Calculated properties

Task: estimate the r2SCAN meta-GGA result for orthorhombic GaRu<sub>3</sub>Y<sub>3</sub> in Cmcm, #63.
Answer: ρλ product along the least favorable axis 29.4 ×10⁻¹⁶ Ω m²